Compound  Symmetry  Theory  Result
hcp osmium  -  PBE  cell volume V 28.54 Å³; number of atoms in the cell 2
Li₆Mn₄As₅  #5  r2SCAN  cell volume V (Z = 2) 542.1 Å³
Na4Bi2Te  I4/mmm  optB86b-vdW  cell volume V (Z = 2) 416.8 Å³; volume per atom 29.77 Å³
Ti₆CoSe₂  #189  MACE-MPA-0 (machine-learned potential)  cell volume V (Z = 1) 139.9 Å³
Mn4AlSnGe  P6/mmm  r2SCAN  cell volume V (14 atoms) 211.7 Å³
SiSn  #186  LDA  cell volume V 103.4 Å³; number of atoms in the cell 4; volume per atom 25.86 Å³
Mg₃AlP₃  #14  r2SCAN  cell volume V 605.1 Å³; number of atoms in the cell 28
GeV2S5  C2  r²SCAN+rVV10  cell volume V (Z = 16) 2641 Å³; volume per atom 20.63 Å³
Sr₂Mg₂ZnIn₃Si₄  #8  PBEsol  cell volume V (Z = 2) 524.2 Å³
CaMgMo2N6  P1  r2SCAN  cell volume V 139.9 Å³; number of formula units Z 1
Li₂MnCrS₄  #7  PBE  cell volume V 327.5 Å³; number of formula units Z 2; volume per atom 20.47 Å³
Pt₂Ag₅  #12  r2SCAN  cell volume V 232.1 Å³; number of atoms in the cell 14; volume per atom 16.58 Å³
Ti₃CoRu₂Si₃  #38  SG4  cell volume V 243.3 Å³; number of formula units Z 2
CdAl₅  #191  r²SCAN+rVV10  cell volume V (6 atoms) 113.2 Å³; volume per atom 18.86 Å³
Rb₂Ti₂Se₅  #15  r²SCAN+rVV10  cell volume V (36 atoms) 1022 Å³
Cu₃AgO₂  #166  PBEsol  cell volume V (hexagonal axes, 18 atoms) 248.0 Å³
SrLaCuS₃  #62  r2SCAN  cell volume V 535.7 Å³; number of formula units Z 4
WRu₃CoSi₅  #99  MACE-MPA-0 (machine-learned potential)  cell volume V 125.3 Å³; number of atoms in the cell 10
monoclinic hafnium(IV) oxide  -  PET-MAD-S 1.6+D3(BJ) (machine-learned potential)  cell volume V 137.9 Å³; number of formula units Z 4; volume per atom 11.49 Å³
WPtAg  P4/nmm  BLYP  cell volume V (Z = 2) 103.8 Å³
IrCo₄  #87  PET-OMat-S (machine-learned potential)  cell volume V 116.8 Å³; number of atoms in the cell 10
Ga14RuSiN16  Cm  r2SCAN  cell volume V 727.0 Å³; number of atoms in the cell 64
LiYZrO₄  #57  r2SCAN  cell volume V (28 atoms) 363.7 Å³
Rb₂FeF₅  #123  PET-OMat-S (machine-learned potential)  cell volume V (Z = 1) 162.0 Å³; volume per atom 20.25 Å³
copper manganese arsenide (MnCuAs)  #129  r2SCAN  cell volume V (6 atoms) 98.88 Å³
CsNaPdI₂Br₄  #119  r2SCAN  cell volume V 627.0 Å³; number of atoms in the cell 18
LiAuSn  #194  PET-OMAD-S (machine-learned potential)  cell volume V 112.9 Å³; number of atoms in the cell 6
Cd2Zn3O5  R3m  LDA  cell volume V (hexagonal axes, 30 atoms) 391.1 Å³; volume per atom 13.04 Å³
PbCaTi2O6  Cmcm  LAK  cell volume V 480.7 Å³; number of formula units Z 4
Cu7Ge  Fm-3m  r2SCAN  cell volume V 379.8 Å³; number of atoms in the cell 32; volume per atom 11.87 Å³
rutile vanadium(IV) oxide  -  PBEsol  cell volume V (6 atoms) 57.84 Å³; volume per atom 9.639 Å³
BAlN₂  #115  MS2  cell volume V (4 atoms) 32.21 Å³